Computed values

With r2SCAN+U, we obtain for Zn2NiPoO6 in C2/c, No. 15 a magnetic moment of 0.00 μB/formula unit.

With r²SCAN, we obtain for KFeTaS3 in P21/m, No. 11 a magnetic moment of 0.00 μB per formula unit.

Calculations on Fe3Al2Si4 in Cmcm, No. 63 with MS2 (remark: in its own antiferromagnetic order) yield a magnetic moment of 0.00 μB/formula unit.

With r²SCAN, we obtain for boron oxide in R3, No. 146 a magnetic moment per formula unit of 0.00 μB.

With r2SCAN+D3, we obtain for TiTeCl3F5 in Cm, No. 8 a magnetic moment of 0.00 μB per formula unit.

With TPSS, we obtain for Li2MnF5 in C2/c (remark: not the ground state) a magnetic moment of 4.0 μB per formula unit.

With r²SCAN, we obtain for MnFe2PtNi8 in P4mm, No. 99 (remark: another spin order may be lower) a net magnetic moment of 16.21 μB/formula unit.

Calculations on IrFe3Ru5 in Imm2, No. 44 with HSE06 (remark: another spin order may be lower) yield a magnetic moment per formula unit of 7.42 μB.

With r2SCAN+rVV10, we obtain for lanarkite-type dilead molybdate a total spin moment of 0.00 μB/formula unit.

Calculations on NaB3 in P4/mbm with HSE06 yield a total spin moment per formula unit of 0.00 μB.

Calculations on Mn5Pt in Cmmm, No. 65 with PBEsol+SOC (remark: doubtful: the run may have ended in a false, metastable or unconverged electronic or spin state; another spin order may be lower) yield a total magnetic moment of 2.17 μB/formula unit.

Calculations on CoO8Cl2 in R-3 with r²SCAN yield a magnetic moment per formula unit of 3.00 μB.

With PBEsol, we obtain for BaMnSb2O8 in C2/m, No. 12 (remark: another spin order may be lower) a net moment of 3.0 μB per formula unit.

With r2SCAN+rVV10, we obtain for Cr3TeI7 in P3m1 a magnetic moment per formula unit of 9.00 μB.

Calculations on Zr2TaCN2 in I4/mmm, No. 139 with r²SCAN yield a total spin moment of 0.00 μB/formula unit.

Calculations on Tc5Si3 in P4/mmm with r²SCAN yield a magnetic moment of 0.00 μB/formula unit.

With r²SCAN, we obtain for Hf4NiGa in P4/mcc, No. 124 a magnetic moment of 0.51 μB per formula unit.

With SCAN, we obtain for BeAl27C20As in Cm, No. 8 a net moment per formula unit of 0.00 μB.

Calculations on K3BiTe3 in P213, No. 198 with r2SCAN+rVV10 yield a net magnetic moment of 0.00 μB per formula unit.

With r2SCAN+rVV10, we obtain for thorium ditelluride in P-62m, No. 189 a magnetic moment of 0.00 μB per formula unit.

With r²SCAN, we obtain for KMgP in P63/mmc, No. 194 a net moment of 0.00 μB per formula unit.

Calculations on beta-BaZn2P2 with HSE06 yield a magnetic moment per formula unit of 0.00 μB.

With r²SCAN, we obtain for BaSrTi2OSe2F2 in I4mm a total spin moment of 0.00 μB/formula unit.

Calculations on ThCu4Zn in F-43m, No. 216 with LDA yield a total magnetic moment of 0.00 μB per formula unit.

Calculations on Zr4FeIr3 in I4/mmm, No. 139 with PBEsol (remark: another spin order may be lower) yield a net magnetic moment per formula unit of 1.62 μB.

Calculations on RbKCa2W2Re2O16 in P2, No. 3 with r²SCAN yield a magnetic moment of 0.00 μB per formula unit.

Calculations on Lu3O4F in R-3m, No. 166 with PBE yield a net moment per formula unit of 0.00 μB.

Calculations on Mn2AlAs in P21, No. 4 with LAK (remark: another spin order may be lower) yield a net moment per formula unit of 5.12 μB.

With HSE06, we obtain for NiCoO2 in R-3m, No. 166 a magnetic moment of 1.0 μB per formula unit.

Calculations on Na2DyInSe4 in R-3m, No. 166 with r2SCAN+rVV10 (remark: 4f moments left out) yield a net magnetic moment per formula unit of 0.00 μB.

Calculations on CsNb(PO4)2 in C2/c, No. 15 with r²SCAN yield a magnetic moment per formula unit of 0.00 μB.

With PBEsol, we obtain for Ti7WN8 in Fm-3m, No. 225 a total spin moment of 0.00 μB per formula unit.